lanthanum copper phosphide LaCu₄P₃ (#123) | r2SCAN meta-GGA | energy above the hull (EAH): 10 meV atom⁻¹ | atomization energy per atom: 4.27 eV/atom | density of states at the Fermi level: 0.36 per eV per atom | band-structure Sommerfeld coefficient γ_band: 6.72 mJ/(mol K²) | crystallographic density D_x: 6.39 g cm⁻³
Mg-Pd-Au compound Mg₂Pd₃Au₃ (#47) | r2SCAN meta-GGA | energy above the hull (EAH): 0.0 meV atom⁻¹ | atomization energy per atom: 3.80 eV/atom | density of states at the Fermi level: 0.21 per eV per atom | band-structure Sommerfeld coefficient γ_band: 4.00 mJ/(mol K²) | crystallographic density D_x: 12.39 g cm⁻³ | formation energy with SOC: -0.562 eV/atom
Sr-Pd-Bi compound SrPdBi₂ (#129) | r2SCAN+rVV10 | energy above the hull (EAH): 32 meV atom⁻¹ | atomization energy per atom: 3.52 eV/atom | density of states at the Fermi level: 0.52 per eV per atom | band-structure Sommerfeld coefficient γ_band: 4.92 mJ/(mol K²) | crystallographic density D_x: 9.02 g cm⁻³ | formation energy with SOC: -0.623 eV/atom
Mg-Mn-Ga compound MgMnGa₂ (#123) | r2SCAN meta-GGA | energy above the hull (EAH): 51 meV atom⁻¹ | atomization energy per atom: 2.82 eV/atom | density of states at the Fermi level: 0.27 per eV per atom | band-structure Sommerfeld coefficient γ_band: 2.52 mJ/(mol K²) | crystallographic density D_x: 5.61 g cm⁻³
Sc-Pd-In compound Sc₅Pd₆In (#71) | r2SCAN meta-GGA | energy above the hull (EAH): 7 meV atom⁻¹ | atomization energy per atom: 4.82 eV/atom | density of states at the Fermi level: 0.56 per eV per atom | band-structure Sommerfeld coefficient γ_band: 16.0 mJ/(mol K²) | crystallographic density D_x: 7.63 g cm⁻³
V6SiC3 (P21/m) | r2SCAN meta-GGA | energy above the hull (EAH): 91 meV atom⁻¹ | atomization energy per atom: 6.10 eV/atom | density of states at the Fermi level: 0.54 per eV per atom | band-structure Sommerfeld coefficient γ_band: 12.8 mJ/(mol K²) | crystallographic density D_x: 5.68 g cm⁻³
strontium calcium iron oxide Sr₃CaFe₄O₁₂ (#38) | r2SCAN+U | energy above the hull (EAH): 12 meV atom⁻¹ | density of states at the Fermi level: 0.12 per eV per atom | band-structure Sommerfeld coefficient γ_band: 5.6 mJ/(mol K²) | crystallographic density D_x: 5.30 g cm⁻³
Co-Ni-Cu compound Co₄Ni₈Cu (#12) | r2SCAN meta-GGA | energy above the hull (EAH): 39 meV atom⁻¹ | atomization energy per atom: 4.59 eV/atom | density of states at the Fermi level: 0.89 per eV per atom | band-structure Sommerfeld coefficient γ_band: 27.3 mJ/(mol K²) | crystallographic density D_x: 9.18 g cm⁻³
niobium molybdenum oxide Nb₁₅MoO₄₁ (#5) | r2SCAN meta-GGA | energy above the hull (EAH): 23 meV atom⁻¹ | atomization energy per atom: 6.63 eV/atom | density of states at the Fermi level: 0.09 per eV per atom | band-structure Sommerfeld coefficient γ_band: 12.5 mJ/(mol K²) | crystallographic density D_x: 4.48 g cm⁻³
Mg-Ni-Sn compound MgNi₆Sn (#187) | r2SCAN meta-GGA | energy above the hull (EAH): 47 meV atom⁻¹ | atomization energy per atom: 4.19 eV/atom | density of states at the Fermi level: 0.70 per eV per atom | band-structure Sommerfeld coefficient γ_band: 13.28 mJ/(mol K²) | crystallographic density D_x: 8.40 g cm⁻³ | formation energy with SOC: -0.082 eV/atom
strontium calcium gold nitride Sr₂CaAuN (#123) | r2SCAN+rVV10 | energy above the hull (EAH): 96 meV atom⁻¹ | atomization energy per atom: 3.66 eV/atom | density of states at the Fermi level: 0.49 per eV per atom | band-structure Sommerfeld coefficient γ_band: 5.75 mJ/(mol K²) | crystallographic density D_x: 5.59 g cm⁻³ | formation energy with SOC: -0.721 eV/atom
Zr3Pd2Zn (P4mm) | r2SCAN meta-GGA | energy above the hull (EAH): 56 meV atom⁻¹ | atomization energy per atom: 4.96 eV/atom | density of states at the Fermi level: 0.60 per eV per atom | band-structure Sommerfeld coefficient γ_band: 8.46 mJ/(mol K²) | crystallographic density D_x: 8.25 g cm⁻³